Computed values

We ran HSE06 on Gd2Ge2O7 in #227 and found that its unit cell volume (88 atoms) is 997.9 Å³ and its volume per atom is 11.34 Å³.
We ran r²SCAN on Sc3Ni8Cu in #160 and found that its cell volume (hexagonal axes, Z = 3) is 462.2 Å³.
When CsSbTeO6 in #74 is calculated with r²SCAN, the unit cell volume is 536.0 Å³, the number of atoms in the cell is 36 and the volume per atom is 14.89 Å³.
We ran rigid-ion Morse (force field) on BaSrZrTiO6 in #25 (remark: doubtful) and found that its volume of the conventional unit cell is 134.9 Å³, its number of formula units Z is 1 and its volume per atom is 13.49 Å³.